DFT results

We ran r²SCAN on Hf1 Ta4 Zr1 [F4̄3m] and found that its bare plasma frequency ωpl is 4.17 eV, its square root of the mean-square Fermi velocity is 2.67 ×10⁵ m/s, its figure of merit ρ0λ is 8.43 ×10⁻¹⁶ Ω m² and its spin polarization P of the electric current is -6 %.

When Cu9 La1 Si4 [I4/mcm] is calculated with r²SCAN, the bare plasma frequency ωpl is 2.95 eV, the square root of the mean-square Fermi velocity is 4.68 ×10⁵ m/s, the figure of merit ρ0λ is 28.2 ×10⁻¹⁶ Ω m², the plasma frequency along the direction where it is lowest is 2.61 eV, the maximum plasma frequency is 3.10 eV and the best-axis ρλ is 25.5 ×10⁻¹⁶ Ω m².